{"formula": "Hg2SnPbAs4", "sg": "I-42m", "xc": "HSE", "volume of the unit cell (16 atoms) [Å³]": 467.2}
{"formula": "Rb₂PdSSe", "sg": "No. 8", "xc": "MACE-MPA-0+D3(BJ) (machine-learned potential)", "unit-cell volume (40 atoms) [Å³]": 1093}
{"formula": "Ce₅UN₆", "sg": "No. 12", "xc": "r²SCAN", "cell volume [Å³]": 385.4, "number of atoms in the cell": 24}
{"formula": "Cu2SSe", "sg": "P3m1", "xc": "GGA-PBE", "cell volume V [Å³]": 227.5, "number of formula units Z": 3, "volume per atom [Å³]": 18.95}
{"formula": "TiSi₃O₈", "sg": "No. 65", "xc": "r²SCAN", "unit cell volume [Å³]": 202.7, "number of atoms in the cell": 24}
{"formula": "Cd₂Cu₄S₃Se₃", "sg": "No. 156", "xc": "r²SCAN", "unit cell volume [Å³]": 251.6, "number of formula units Z": 1, "volume per atom [Å³]": 20.97}
{"formula": "Ba2SrZn2", "sg": "P-3m1", "xc": "r²SCAN", "unit-cell volume (Z = 1) [Å³]": 191.1}
{"formula": "In₂TeO₆", "sg": "No. 136", "xc": "r²SCAN", "cell volume (18 atoms) [Å³]": 222.5, "volume per atom [Å³]": 12.36}
{"formula": "Ca2CdP2", "sg": "Cmc21", "xc": "r²SCAN+rVV10", "volume of the conventional unit cell (20 atoms) [Å³]": 468.4}
{"formula": "rock-salt AgF", "sg": "Fm-3m", "xc": "r²SCAN+D4", "unit cell volume (Z = 4) [Å³]": 117.7}
{"formula": "Ti₃NbZn₂", "sg": "No. 123", "xc": "GGA-PBEsol", "cell volume V (6 atoms) [Å³]": 93.84}
{"formula": "zinc-blende ZnS", "xc": "GGA-PBEsol", "unit cell volume (Z = 4) [Å³]": 153.5}